We ran DFT (r2SCAN) on NaPF₆·H₂O (space group Pnna, No. 52) and found that its cell volume (Z = 4) is 495.0 Å³.

When Pt₁₃Ag₃ (space group P-6m2, No. 187) is calculated with DFT (r2SCAN), the cell volume (16 atoms) is 249.3 Å³.

When SnS₂ (space group I-42d, No. 122) is calculated with r2SCAN+D3(BJ), the cell volume (12 atoms) is 325.3 Å³ and the volume per atom is 27.11 Å³.

We ran DFT-PBE on BaSc₂ZrO₆ (space group R32, No. 155) and found that its cell volume (hexagonal axes) is 406.7 Å³, its number of atoms in the cell is 30 and its volume per atom is 13.56 Å³.

When Sb₂Te₃ (space group C2/m, No. 12) is calculated with PET-OMat-S+D3(BJ) (machine-learned potential), the cell volume is 621.0 Å³, the number of atoms in the cell is 20 and the volume per atom is 31.05 Å³.

When TlF (space group P4/nmm, No. 129) is calculated with r2SCAN+rVV10, the cell volume is 81.36 Å³ and the number of formula units Z is 2.

When SrAg₂S₂ (space group C2/c, No. 15) is calculated with hybrid DFT (HSE06), the cell volume (Z = 4) is 470.7 Å³.

When hcp V (space group P63/mmc) is calculated with DFT (r2SCAN), the cell volume (2 atoms) is 27.36 Å³.